BaS₂ (C2/c)
functional: r²SCAN
density: 3.74 g/cm³
energy above competing phases: -8 meV/atom
cohesive energy: 4.32 eV/atom
measured: density 3.84 g/cm³ (YbS2 type, single crystal, X-ray density, X-ray diffraction)

FeGeMoO₆ (P4₂nm)
functional: r2SCAN+U
bulk modulus: 240 GPa

MgAgSe₂O₆ (C2/m), +2.4% uniaxial strain along [100]
functional: HSE12
density of states within about 0.2 eV of the Fermi level: 0.139 states/eV per atom
energy relative to the unstrained cell: 0.745 meV/atom
uniaxial stress, positive in tension: 0.691 GPa

NaV₂Br₆ (C2/m)
functional: r2SCAN+U+rVV10
states at the Fermi level: 0.40 per eV per atom

Sr₂(CN₂)F₂ (P3̄m1)
functional: HSE06
computed least direct gap: 5.00 eV
computed band gap with spin-orbit coupling: 4.99 eV

P6/mmm VB2(10-11) on Fm-3m PbTe(111)
functional: r2SCAN+rVV10
remark: this method failed a lab check: work of separation
work of separation: 0.65 J/m²

EuCuSF (P4/nmm)
functional: r2SCAN shifted to the HSE06 gap
refractive index at long wavelengths: 2.37
electronic permittivity: 5.60
refractive index at 589 nm: 2.56
birefringence at long wavelengths: 0.140
birefringence at 589 nm: 0.213
onset of direct absorption at 1 per μm: 2.54 eV

Fr₂TaSCl₅ (I4mm), neutral native chlorine interstitial (Clᵢ), 36-atom cell
functional: HSE06
computed widest gap near the Fermi level: 2.542 eV
computed gap between filled and empty levels: 0.000 eV
net spin moment of the cell: 1 μB
largest spin moment on one atom: 0.557 μB

AgBiTeSe (R3m)
functional: PBEsol
bulk modulus: 64 GPa

O-Hf-Si glass (16.7 at.% Hf and 16.7 at.% Si, balance O), chromium atom occupying a silicon site (Cr_Si)
functional: HSE06
remark: this method missed its lab check; a learned potential made the glass
standard deviation over sites of the vertical level above valence band (charge +1 to 0): 0.38 eV
standard deviation over sites of the vertical level above valence band (charge 0 to -1): 0.35 eV
standard deviation over sites of the vertical level above valence band (charge -1 to 0): 0.38 eV
standard deviation over sites of the vertical level above valence band (charge -2 to -1): 0.28 eV

V2CrRu9 (P4/mmm)
functional: r²SCAN
density of states within about 0.4 eV of the Fermi level: 1.076 states/eV per atom
shear modulus (Hill average): 157.9 GPa
Young's modulus (Hill average): 403.9 GPa
elastic constant C11: 445.3 GPa
elastic constant C12: 234.7 GPa
elastic constant C13: 235.4 GPa

In2VTe4 (P-3m1), at 300 K
functional: r2SCAN+rVV10
median speed (heat carriers along the worst direction): 0.72 km/s
median lifetime (heat carriers along the worst direction): 79 ps

ZrGeO₄ (Cmmm)
functional: PBEsol
static dielectric constant: 24.4

chalcopyrite AgAlTe₂
functional: r2SCAN+rVV10
bulk over shear modulus: 2.94
longitudinal sound speed: 3.68 km/s
transverse sound speed: 1.78 km/s
mean sound speed: 2.00 km/s
Debye temperature: 191 K
minimum lattice thermal conductivity: 0.42 W/(m K)

Y₈CoIn₃ (P6₃mc)
functional: r²SCAN
log moment slope with log volume: 2.51
hydrostatic bulk modulus: 53.6 GPa

YCo2Cu3 (P6/mmm), double counting: fixed, bands: pbesol, kelvin: 600
functional: PBEsol+DMFT at 600 K with a fixed double counting, paramagnetic
paramagnet's gap by DMFT: 0.0 eV
mass enhancement by DMFT: 2.20
electronic heat capacity coefficient γ by DMFT, per formula unit: 59.0 mJ/(mol K²)
paramagnet's largest lasting local moment along one axis by DMFT: 0.71 μB
largest instantaneous local moment along one axis by DMFT: 1.55 μB

antimony replacing silicon at the interface between TiSi(010) and Si(110), 1.59×10¹⁴ per cm²
functional: HSE06
remark: an idealized interface; the same calculation in r2SCAN failed its lab check
shift of the electron barrier (doped less clean): -0.01 eV

Nb6AuAl (Pm-3)
functional: r²SCAN
interband ε2 (3 eV): 21
interband ε2 (5 eV): 9.2

SrCuP2O7 (P21/c), at 300 K
functional: r²SCAN
median free path (heat carriers): 27 nm
median speed (heat carriers): 3.0 km/s
median lifetime (heat carriers): 6.1 ps

BaAgScTe₂Se (Cmcm), silver interstitial migration, ion charge: 1, path: the easiest that leads in all three directions
functional: r2SCAN+rVV10 on a learned potential's paths
migration barrier in all three directions: 0.98 eV

Pd8Pt2In (C2/m)
functional: r²SCAN
unscreened plasma energy of free electrons: 4.09 eV
least unscreened plasma energy over polarisations: 3.82 eV
lowest plasmon: 22.21 eV
plasmonic quality −ε1/ε2 at 633 nm: 0.84
sunlight absorbed by an opaque piece: 26 %
daylight through a 10 nm film: 23 %

Fm-3m TiN(100) on P63/mmc Ta2GaC(0001)
functional: r2SCAN+rVV10
work of separation: 2.96 J/m²
shortest distance across: 2.15 Å
contact potential: -2.18 eV

Zr6RuBr15 (Im-3m)
functional: r2SCAN+rVV10
volume: 28.3 Å³/atom

Hg₂TeBr₃ (P2₁/c)
functional: r2SCAN + spin-orbit coupling
valence spin splitting: 0.00 meV
valence spin splitting coefficient α: 0.00 eV Å
conduction spin splitting: 0.00 meV
conduction spin splitting coefficient α: 0.00 eV Å

Y₂Cu₂Sn (P4/mbm)
functional: r²SCAN
resistivity times mean free path along worst axis: 28.8 ×10⁻¹⁶ Ω m²

Hf7N8 (R-3m)
functional: r2SCAN+rVV10
density: 12.81 g/cm³
energy above competing phases: 83 meV/atom
cohesive energy: 7.58 eV/atom
states at Fermi level: 0.08 per eV per atom

Sc₅TiIn₂ (Amm2)
functional: r²SCAN
elastic constant (C11): 148 GPa
elastic constant (C12): 36.7 GPa
elastic constant (C13): 34.2 GPa
elastic constant (C22): 117 GPa
elastic constant (C23): 53.4 GPa
elastic constant (C33): 131 GPa

ordered W₀.₂₅Mo₀.₇₅Se₀.₇₅Te₁.₂₅ (P1), neutral tellurium monovacancy (V_Te) (site 5 of 5), 24-atom cell, from the pure elements
functional: r2SCAN+rVV10
formation energy: 2.82 eV

Na₂Rh₂US₆ (C2/m)
functional: r²SCAN
mean Bader basin volume (Na): 9.6 Å³
mean Bader basin volume (Rh): 14.1 Å³
mean Bader basin volume (U): 18.8 Å³
mean Bader basin volume (S): 26.5 Å³

Zr₃As₂P (P3̄m1)
functional: r²SCAN
mean Bader basin volume (Zr): 14.2 Å³
mean Bader basin volume (As): 26.1 Å³
mean Bader basin volume (P): 23.7 Å³

YLuH₄ (P4/mmm), 1 + 1 superlattice
functional: WC
density of states within about 0.4 eV of the Fermi level: 0.212 states/eV per atom

LuTiO₃ perovskite, at 300 K
functional: r2SCAN+U
lattice thermal conductivity: 4.4 W/(m K)
isotopically pure lattice thermal conductivity: 4.5 W/(m K)
lattice thermal conductivity in 100 nm grains: 3.2 W/(m K)
lattice thermal diffusivity: 1.5 mm²/s
isochoric heat capacity: 2.90 MJ/(m³ K)
heat capacity weighted anharmonic linewidth percent of frequency: 2.5